Calculated properties

Compound & Space group & Theory & Result \\
\hline
HoPaO4 & P4_2/mmc & DFT (r2SCAN) & conventional cell volume 305.3 Å³; number of formula units Z 4 \\
Ag & I4/mmm & DFT (r2SCAN) & volume of the conventional unit cell (2 atoms) 34.87 Å³ \\